Computed values

Formula, Space group, Theory, Sommerfeld coefficient γ in r2SCAN [mJ/(mol K²)]
TbScSe2, R-3m, r2SCAN with the coupling to phonons, 9.30
ThNbC2 (thorium niobium carbide), "Pnma, no. 62", r2SCAN with the coupling to phonons, 4.04
ZnTi4N5, I4/m, r2SCAN with the coupling to phonons, 10.18